Simulation summary

Task: estimate the r2SCAN+rVV10 result for AuPSe4 (P-1).
Answer: distance to the next valence band 0.42 eV

Q: What does r²SCAN give for TbTm3(PO4)4 (Cm)?
A: The distance to the next valence band is 0.02 eV.

Q: What does r²SCAN give for BaP6N12H4 (Fmm2)?
A: The distance to the next valence band is 0.04 eV.

Q: What does r²SCAN give for LiP5 (Pna2_1)?
A: The distance to the next valence band is 0.00 eV.

Q: What does r²SCAN give for AlTiVO6 (P4_2nm)?
A: The distance to the next valence band is 0.22 eV.

Task: estimate the r²SCAN result for Rb3PaGe2O8 (P-3m1).
Answer: distance to the next valence band 0.00 eV

Task: estimate the r²SCAN result for Hf2(PO4)2(SO4) (Cc).
Answer: distance to the next valence band 0.05 eV

Task: estimate the r²SCAN result for BaB4O6F2 (P2_1/c).
Answer: distance to the next valence band 0.00 eV

Q: What does r²SCAN give for PrZr3F15 (R3m)?
A: The distance to the next valence band is 0.03 eV.

Q: What does r2SCAN+rVV10 give for NaAuThTe3 (Cmcm)?
A: The distance to the next valence band is 0.19 eV.

Q: What does r²SCAN give for Ba3SmRhO6 (R-3c)?
A: The distance to the next valence band is 0.00 eV.

Task: estimate the r2SCAN+rVV10 result for RbPdVS4 (I4/mcm).
Answer: distance to the next valence band 0.30 eV

Q: What does r2SCAN+rVV10 give for Cd3PCl3 (P-3m1)?
A: The distance to the next valence band is 0.00 eV.

Q: What does r2SCAN+rVV10 give for SrLaPS (R3m)?
A: The distance to the next valence band is 0.00 eV.

Q: What does r²SCAN give for Ruddlesden–Popper Li2SrTa2O7 (I4/mmm)?
A: The distance to the next valence band is 0.00 eV.

Task: estimate the r²SCAN result for LiSn2F5 (Cc).
Answer: distance to the next valence band 0.00 eV

Q: What does r2SCAN+rVV10 give for Sr3In2As4 (Pnnm)?
A: The distance to the next valence band is 0.00 eV.

Task: estimate the r2SCAN+rVV10 result for C5H12N2S (C2/c).
Answer: distance to the next valence band 0.17 eV

Q: What does r²SCAN give for BaB4Se7 (Pmn21)?
A: The distance to the next valence band is 0.00 eV.

Task: estimate the r2SCAN+rVV10 result for C22H26N4O4 (P-1).
Answer: distance to the next valence band 0.09 eV

Q: What does r2SCAN+rVV10 give for NaTl2InCl6 (P2_1/c)?
A: The distance to the next valence band is 0.00 eV.

Q: What does r²SCAN give for BaCu2GeS4 (I-42m)?
A: The distance to the next valence band is 0.69 eV.

Q: What does r2SCAN+rVV10 give for Cd3ZnSe4 (P-43m)?
A: The distance to the next valence band is 0.00 eV.

Task: estimate the r²SCAN result for hexagonal K2GeF6 (P6_3mc).
Answer: distance to the next valence band 0.00 eV